Calculated properties

PBEsol gives Al4PAs3 (space group P-4m2) a lowest optical-branch frequency at the BZ center (negative for an imaginary mode) of 81.26 cm-1, a ⟨ε$_∞$⟩ of 9.227, a linear CTE α$_{avg}$ (300 K) of 3.740 ×10⁻⁶ K⁻¹, a thermodynamic Grüneisen parameter γ$_{th}$ at 300 K of 0.524, an isobaric heat capacity C$_p$ at T = 300 K of 174.24 J/(mol K) and an entropy at 298.15 K of 208.32 J/(mol K).

r2SCAN predicts that hexagonal Al$_2$FeHf$_6$ (space group #189) has a hull distance of 13 meV atom⁻¹, a cohesive energy of 5.82 eV per atom, a N(E$_F$) of 0.88 per eV per atom, a γ$_{band}$ of 18.81 mJ/(mol K²), a crystal density of 11.18 g/cm3 and a ΔE$_f$ with SOC of -0.268 eV per atom.

first-order quasi-harmonic phonons in HSE06 (with r²SCAN's k-mesh correction) predicts that tetragonal AlCs$_2$GaTe$_4$ (space group #121) has a HSE06 direction-averaged linear CTE at 300 K of 31.2 ×10⁻⁶ K⁻¹, a Grüneisen γ (300 K, HSE06) of 1.37, an isochoric temperature derivative of pressure at 300 K from the HSE06 hybrid functional of 1.42 MPa/K, a HSE06-calculated bulk modulus in the Reuss approximation at T = 300 K of 13.5 GPa, a C$_p$(300 K) from HSE06 of 200.0 J/(mol K) and a quasi-harmonic atomic volume at 300 K (HSE06) of 39.38 A^3/atom.

PBEsol+DMFT gives trigonal Mo$_3$Pt$_2$Rh (space group #156) a coefficient of the T-linear term in the electronic heat capacity of 16.422 mJ/(mol K²).

r2SCAN gives CuRuTeO6 (space group C2/c) a phonon contribution to the entropy (T = 50 K) of 12.6 J/(mol K), a phonon contribution to the entropy (T = 100 K) of 43.2 J/(mol K), a phonon contribution to the entropy (T = 200 K) of 111.6 J/(mol K), a phonon contribution to the entropy (T = 298 K) of 172.8 J/(mol K), a phonon contribution to the entropy (T = 600 K) of 306.9 J/(mol K) and a phonon contribution to the entropy (T = 1000 K) of 416.7 J/(mol K).

r²SCAN+U+rVV10 gives WCl3 (space group P1) a phonon contribution to the entropy (T = 50 K) of 16.8 J/(mol K), a phonon contribution to the entropy (T = 100 K) of 44.8 J/(mol K), a phonon contribution to the entropy (T = 200 K) of 93.6 J/(mol K), a phonon contribution to the entropy (T = 298 K) of 128.4 J/(mol K), a phonon contribution to the entropy (T = 600 K) of 194.8 J/(mol K) and a phonon contribution to the entropy (T = 1000 K) of 244.8 J/(mol K).

r2SCAN predicts that orthorhombic CaNi$_2$Y (space group #38) has a hull distance of 76 meV atom⁻¹, a cohesive energy of 4.08 eV per atom, a N(E$_F$) of 0.61 per eV per atom, a γ$_{band}$ of 5.76 mJ/(mol K²) and a crystal density of 4.91 g/cm3.

PBEsol+DMFT predicts that monoclinic CN$_2$O$_3$Ti$_6$ (space group #12) has a coefficient of the T-linear term in the electronic heat capacity of 15.96 mJ/(mol K²).